First-principles data

Nb3S4 (space group P63/m), Ru substituting for Nb, 1 in 12; PBEsol+DMFT; maximum PM-phase persistent d-shell moment 0.138 Bohr magnetons; largest instantaneous d-shell moment m_inst 1.658 Bohr magnetons
Hf3TaFe4 intermetallic (space group P4/mmm, no. 123), (110) slab, 4.3 Å film; PBEsol+DMFT; maximum PM-phase persistent d-shell moment 0.791 Bohr magnetons; largest instantaneous d-shell moment m_inst 1.894 Bohr magnetons; quasiparticle mass renormalization 1.628
VPtS3Te (space group P3m1, no. 156), on the lattice of SnPtS3Te; PBEsol+DMFT; maximum PM-phase persistent d-shell moment 1.349 Bohr magnetons; largest instantaneous d-shell moment m_inst 2.164 Bohr magnetons; quasiparticle mass renormalization 2.468
Fe8Al7Pt (space group Cmmm), middle pair; PBEsol+DMFT; maximum PM-phase persistent d-shell moment 0.743 Bohr magnetons; largest instantaneous d-shell moment m_inst 1.826 Bohr magnetons
titanium germanide (Ti2Ge) (space group I4/mcm, no. 140); PBEsol+DMFT; maximum PM-phase persistent d-shell moment 0.081 Bohr magnetons; largest instantaneous d-shell moment m_inst 1.649 Bohr magnetons; quasiparticle mass renormalization 1.183
ordered NbAs0.75P0.25 (space group C2, no. 5); PBEsol+DMFT; maximum PM-phase persistent d-shell moment 0.066 Bohr magnetons; largest instantaneous d-shell moment m_inst 1.728 Bohr magnetons
Ca2PdRh3Ge2P2 (space group C2); PBEsol+DMFT; maximum PM-phase persistent d-shell moment 0.085 Bohr magnetons; largest instantaneous d-shell moment m_inst 1.170 Bohr magnetons; quasiparticle mass renormalization 1.065
nickel palladium selenide (NiPd4Se) (space group C2/m, no. 12); PBEsol+DMFT; maximum PM-phase persistent d-shell moment 0.719 Bohr magnetons; largest instantaneous d-shell moment m_inst 1.054 Bohr magnetons
TaRh2Zn (space group I4/mmm); PBEsol+DMFT; maximum PM-phase persistent d-shell moment 0.009 Bohr magnetons; largest instantaneous d-shell moment m_inst 1.194 Bohr magnetons; quasiparticle mass renormalization 1.047
FeNi2 intermetallic (space group P-3m1, no. 164); PBEsol+DMFT; maximum PM-phase persistent d-shell moment 2.054 Bohr magnetons; largest instantaneous d-shell moment m_inst 2.497 Bohr magnetons
Mo3Ru3AgAl intermetallic (space group Pmm2, no. 25); PBEsol+DMFT; maximum PM-phase persistent d-shell moment 0.221 Bohr magnetons; largest instantaneous d-shell moment m_inst 1.788 Bohr magnetons; quasiparticle mass renormalization 1.206
MnFe2Al intermetallic (space group I4/mmm, no. 139), Au-on-Fe substitution (Au_{Fe}), 1 in 16; PBEsol+DMFT; maximum PM-phase persistent d-shell moment 2.590 Bohr magnetons; largest instantaneous d-shell moment m_inst 2.981 Bohr magnetons
lithium samarium palladium phosphide (LiSmPd2P2) (space group P-3m1, no. 164); PBEsol+DMFT; maximum PM-phase persistent d-shell moment 0.028 Bohr magnetons; largest instantaneous d-shell moment m_inst 0.761 Bohr magnetons; quasiparticle mass renormalization 1.018
Mo3VSe3Te5 (space group P3m1, no. 156); PBEsol+DMFT; maximum PM-phase persistent d-shell moment 0.746 Bohr magnetons; largest instantaneous d-shell moment m_inst 1.967 Bohr magnetons; quasiparticle mass renormalization 1.740
Ni2Al3 intermetallic (space group I4/mmm, no. 139); PBEsol+DMFT; maximum PM-phase persistent d-shell moment 0.019 Bohr magnetons; largest instantaneous d-shell moment m_inst 0.927 Bohr magnetons; quasiparticle mass renormalization 1.101
NbB2 (space group R-3m), on the lattice of MoB2; PBEsol+DMFT; maximum PM-phase persistent d-shell moment 0.057 Bohr magnetons; largest instantaneous d-shell moment m_inst 1.675 Bohr magnetons; quasiparticle mass renormalization 1.055
CaPd2Ge2 (space group I4/mmm); PBEsol+DMFT; maximum PM-phase persistent d-shell moment 0.018 Bohr magnetons; largest instantaneous d-shell moment m_inst 0.712 Bohr magnetons; quasiparticle mass renormalization 1.012
Ni5Ag3 intermetallic (space group Fmmm, no. 69), -2.4% uniaxial strain along [100]; PBEsol+DMFT; maximum PM-phase persistent d-shell moment 0.455 Bohr magnetons; largest instantaneous d-shell moment m_inst 1.021 Bohr magnetons; quasiparticle mass renormalization 3.059
titanium monosilicide (space group Cmmm, no. 65); PBEsol+DMFT; maximum PM-phase persistent d-shell moment 0.074 Bohr magnetons; largest instantaneous d-shell moment m_inst 1.618 Bohr magnetons
calcium rhodium arsenide (CaRhAs) (space group P2_13, no. 198), at 6 GPa; PBEsol+DMFT; maximum PM-phase persistent d-shell moment 0.025 Bohr magnetons; largest instantaneous d-shell moment m_inst 1.088 Bohr magnetons; quasiparticle mass renormalization 1.051
titanium platinum germanide (Ti2PtGe2) (space group P4/mbm, no. 127); PBEsol+DMFT; maximum PM-phase persistent d-shell moment 0.219 Bohr magnetons; largest instantaneous d-shell moment m_inst 1.663 Bohr magnetons; quasiparticle mass renormalization 1.237
TaNbCo4 (space group P-3m1), P-3m1 order with 38% unlike pairs; PBEsol+DMFT; maximum PM-phase persistent d-shell moment 0.406 Bohr magnetons; largest instantaneous d-shell moment m_inst 1.765 Bohr magnetons; quasiparticle mass renormalization 1.465
nickel nitride (space group P6_322, no. 182), +3% biaxial strain in the (10-10) plane, other dimensions held; PBEsol+DMFT; maximum PM-phase persistent d-shell moment 0.123 Bohr magnetons; largest instantaneous d-shell moment m_inst 1.078 Bohr magnetons; quasiparticle mass renormalization 1.627
Fe5CoRh2 intermetallic (space group I4/mmm, no. 139); PBEsol+DMFT; maximum PM-phase persistent d-shell moment 2.489 Bohr magnetons; largest instantaneous d-shell moment m_inst 2.735 Bohr magnetons